EAM (force field) predicts that Ti3Mo5 in Cmmm has a conventional cell volume of 259.1 Å³, a number of formula units Z of 2 and a volume per atom of 16.20 Å³.